At the r2SCAN+U level, orthorhombic PbZn2O4 (Cmmm) shows a unit cell volume of 171.8 Å³ and a number of atoms in the cell of 14.
According to r2SCAN, monoclinic PtSnO4 (P2/m) has a unit cell volume of 68.94 Å³ and a number of formula units Z of 1.
According to r2SCAN+rVV10, PbFI (P4/nmm) has a unit cell volume of 157.9 Å³ and a number of formula units Z of 2.
According to r2SCAN+rVV10, rhombohedral TiZn6 (R-3m) has a unit cell volume (hexagonal axes) of 313.5 Å³ and a number of formula units Z of 3.
According to PBE+D3, half-Heusler titanium nickel stannide has a unit cell volume (Z = 4) of 203.3 Å³.
According to HSE06, rhombohedral erbium oxide fluoride has a unit cell volume (hexagonal axes) of 234.2 Å³ and a number of atoms in the cell of 18.
According to PBEsol, Ce2HfO6 (P-3m1) has a unit cell volume (9 atoms) of 110.9 Å³.
According to Stillinger-Weber (force field), Cd2Zn3Se2Te3 (R3m) has a unit cell volume (hexagonal axes) of 841.7 Å³, a number of formula units Z of 3 and a volume per atom of 28.06 Å³.